Simulation summary

AgCu2Cl4 in P-42m, 1 GPa | PBEsol+DMFT | electronic heat capacity coefficient γ: 31.654 mJ/(mol K²)
Sc3Pd2Ru in P4/mmm | PBEsol+DMFT | electronic heat capacity coefficient γ: 9.672 mJ/(mol K²)